PdSeO$_{3}$(001) surface (space group P2$_{1}$/m, no. 11); band alignment (HSE06, as a correction to r2SCAN+rVV10); limiting barrier from CdTe by HSE06 0.51 eV; barrier for holes from CdTe by HSE06 at the most stable face 0.68 eV; barrier for electrons from CdTe by HSE06 at the most stable face 0.51 eV